1. FeSeS in P21/c: r²SCAN elastic tensor component C44 104 GPa, elastic tensor component C55 96.1 GPa, elastic tensor component C66 115 GPa, elastic tensor component C15 7.9 GPa, elastic tensor component C25 0.0 GPa, elastic tensor component C35 -10.1 GPa
2. h-TmMnO3: r2SCAN+U elastic tensor component C11 244 GPa, elastic tensor component C12 125 GPa, elastic tensor component C13 131 GPa, elastic tensor component C33 352 GPa, elastic tensor component C44 106 GPa
3. Ni6IrPd in P4/mmm: r²SCAN elastic tensor component C11 306 GPa, elastic tensor component C12 174 GPa, elastic tensor component C13 181 GPa, elastic tensor component C33 309 GPa, elastic tensor component C44 135 GPa, elastic tensor component C66 140 GPa
4. PdBe12 in I4/mmm: r²SCAN elastic tensor component C11 328 GPa, elastic tensor component C12 40.7 GPa, elastic tensor component C13 28.3 GPa, elastic tensor component C33 316 GPa, elastic tensor component C44 32.1 GPa, elastic tensor component C66 126 GPa
5. RbBi2Br7 in P-1: r2SCAN+rVV10 elastic tensor component C24 0.7 GPa, elastic tensor component C25 -0.8 GPa, elastic tensor component C26 -1.2 GPa, elastic tensor component C34 0.7 GPa, elastic tensor component C35 -0.2 GPa, elastic tensor component C36 -0.8 GPa
6. FeV2O6 in C2/m: r2SCAN+U elastic tensor component C44 54.7 GPa, elastic tensor component C55 48.7 GPa, elastic tensor component C66 50.8 GPa, elastic tensor component C15 -24.8 GPa, elastic tensor component C25 -46.0 GPa, elastic tensor component C35 -54.0 GPa
7. LaFeAl4 in Pmma: r²SCAN elastic tensor component C44 70.6 GPa, elastic tensor component C55 47.3 GPa, elastic tensor component C66 86.5 GPa
8. BaAgBiTe3 in P21/m: r2SCAN+rVV10 elastic tensor component C44 17.2 GPa, elastic tensor component C55 13.7 GPa, elastic tensor component C66 34.1 GPa, elastic tensor component C15 -2.9 GPa, elastic tensor component C25 -1.2 GPa, elastic tensor component C35 0.8 GPa
9. GeSbTe3 in R-3: r2SCAN+rVV10 elastic tensor component C15 -7.2 GPa
10. Y3C2 in R-3m: r2SCAN+rVV10 elastic tensor component C11 168 GPa, elastic tensor component C12 46.8 GPa, elastic tensor component C13 11.8 GPa, elastic tensor component C33 89.5 GPa, elastic tensor component C44 0.3 GPa, elastic tensor component C14 -2.2 GPa
11. Ni3Pt2B2 in C2/m: r²SCAN elastic tensor component C11 367 GPa, elastic tensor component C12 255 GPa, elastic tensor component C13 197 GPa, elastic tensor component C22 312 GPa, elastic tensor component C23 226 GPa, elastic tensor component C33 273 GPa
12. SrPdRhO6 in P312: r²SCAN elastic tensor component C11 194 GPa, elastic tensor component C12 104 GPa, elastic tensor component C13 67.3 GPa, elastic tensor component C33 106 GPa, elastic tensor component C44 41.3 GPa, elastic tensor component C15 -13.2 GPa